compound & symmetry & functional & d(log moment)/d(log volume) & bulk modulus B [GPa] \\
\hline
La-In compound La8In3 & C2/m & r²SCAN & 10.1 & 34.0 \\
orthorhombic MoPRu & - & r²SCAN & 2.61 & 276 \\
Mg-Co-Ni-Ga compound MgCoNiGa & F-43m & r²SCAN & 1.46 & 126 \\
titanium vanadium nitride Ti3VN4 & Pm-3m & r²SCAN & 0.93 & 288 \\
La2IrAl3 & P63/mmc & r²SCAN & -10.4 & 77.0 \\
Mn-Fe-Ir compound MnFeIr2 & P4/mmm & r²SCAN & 0.95 & 232 \\
CaFeNiP2 & I-4m2 & r²SCAN & 1.02 & 51.4 \\
SrMnAgP & P4/nmm & r²SCAN & 0.47 & 49.0 \\
Cr-Fe-Rh compound CrFeRh2 & I4/mmm & r²SCAN & 0.83 & 205 \\
Hf-Mn-Rh-Zn compound HfMnRh4Zn2 & P4/mmm & r²SCAN & 0.53 & 192 \\
scandium iron aluminum carbide Sc2FeAlC & P4/mmm & r²SCAN & 1.28 & 112 \\
Y-Sc-Mg compound YSc5Mg4 & P4/mmm & r²SCAN & 0.65 & 50.1 \\